Task: estimate the DFT (LDA) result for Hf3STe3Se2 in P1 (remark: doubtful: it includes the strain energy of another functional's geometry).
Answer: energy relative to the composition-weighted average of Hf3SSe5 and Hf3STe5 in their R3 forms 6.929 meV/atom